{"formula": "AgGa5Sn", "sg": "P4/mmm, #123", "xc": "r²SCAN", "energy above hull [meV/atom]": 147, "cohesive energy [eV/atom]": 2.76, "states at Fermi level [per eV per atom]": 0.42, "unenhanced Sommerfeld coefficient [mJ/(mol K²)]": 6.93, "density [g/cm³]": 6.84, "formation energy with spin-orbit coupling [eV/atom]": 0.145}
{"formula": "Cu4S2Cl5", "sg": "P-1, #2", "xc": "r²SCAN", "energy above hull [meV/atom]": 19, "cohesive energy [eV/atom]": 3.12, "states at Fermi level [per eV per atom]": 0.24, "unenhanced Sommerfeld coefficient [mJ/(mol K²)]": 6.3, "density [g/cm³]": 3.29}
{"formula": "Mn3Pd2Au6", "sg": "C2/m, #12", "xc": "r²SCAN", "energy above hull [meV/atom]": 82, "cohesive energy [eV/atom]": 3.74, "states at Fermi level [per eV per atom]": 0.28, "unenhanced Sommerfeld coefficient [mJ/(mol K²)]": 7.3, "density [g/cm³]": 13.67, "formation energy with spin-orbit coupling [eV/atom]": -0.260}
{"formula": "RhPtAl2", "sg": "P4/mmm", "xc": "r²SCAN", "energy above hull [meV/atom]": 72, "cohesive energy [eV/atom]": 5.64, "states at Fermi level [per eV per atom]": 0.39, "unenhanced Sommerfeld coefficient [mJ/(mol K²)]": 3.68, "density [g/cm³]": 10.57, "formation energy with spin-orbit coupling [eV/atom]": -1.048}
{"formula": "Hf6TiSb2", "sg": "P-62m, #189", "xc": "r²SCAN", "energy above hull [meV/atom]": 42, "cohesive energy [eV/atom]": 5.68, "states at Fermi level [per eV per atom]": 0.34, "unenhanced Sommerfeld coefficient [mJ/(mol K²)]": 7.11, "density [g/cm³]": 11.64, "formation energy with spin-orbit coupling [eV/atom]": -0.357}
{"formula": "MnFe5Ni6", "sg": "Cmmm, #65", "xc": "r²SCAN", "energy above hull [meV/atom]": 30, "cohesive energy [eV/atom]": 4.65, "states at Fermi level [per eV per atom]": 0.68, "unenhanced Sommerfeld coefficient [mJ/(mol K²)]": 19.1, "density [g/cm³]": 8.36}
{"formula": "La4Ni3Bi8", "sg": "P-4m2, #115", "xc": "r²SCAN+rVV10", "energy above hull [meV/atom]": 18, "cohesive energy [eV/atom]": 4.16, "states at Fermi level [per eV per atom]": 0.62, "unenhanced Sommerfeld coefficient [mJ/(mol K²)]": 22.1, "density [g/cm³]": 9.69, "formation energy with spin-orbit coupling [eV/atom]": -0.677}
{"formula": "Mg2RhGeSi", "sg": "C2/m, #12", "xc": "r²SCAN", "energy above hull [meV/atom]": 34, "cohesive energy [eV/atom]": 4.00, "states at Fermi level [per eV per atom]": 0.26, "unenhanced Sommerfeld coefficient [mJ/(mol K²)]": 3.00, "density [g/cm³]": 4.91}
{"formula": "ScPd4In", "sg": "C2/m, #12", "xc": "r²SCAN", "energy above hull [meV/atom]": 68, "cohesive energy [eV/atom]": 4.51, "states at Fermi level [per eV per atom]": 0.35, "unenhanced Sommerfeld coefficient [mJ/(mol K²)]": 4.98, "density [g/cm³]": 9.86}
{"formula": "HoWC2", "sg": "Pnma, #62", "xc": "r²SCAN", "remark": "4f levels left out", "energy above hull [meV/atom]": 0.0, "states at Fermi level [per eV per atom]": 0.28, "unenhanced Sommerfeld coefficient [mJ/(mol K²)]": 2.60, "density [g/cm³]": 12.06, "formation energy with spin-orbit coupling [eV/atom]": -0.408}
{"formula": "Sr2CoPdIn4", "sg": "Amm2, #38", "xc": "r²SCAN", "energy above hull [meV/atom]": 128, "cohesive energy [eV/atom]": 3.20, "states at Fermi level [per eV per atom]": 0.44, "unenhanced Sommerfeld coefficient [mJ/(mol K²)]": 8.24, "density [g/cm³]": 6.71}
{"formula": "YSc5Pt6", "sg": "Cmmm, #65", "xc": "r²SCAN", "energy above hull [meV/atom]": 42, "cohesive energy [eV/atom]": 6.15, "states at Fermi level [per eV per atom]": 0.54, "unenhanced Sommerfeld coefficient [mJ/(mol K²)]": 15.4, "density [g/cm³]": 11.22, "formation energy with spin-orbit coupling [eV/atom]": -1.257}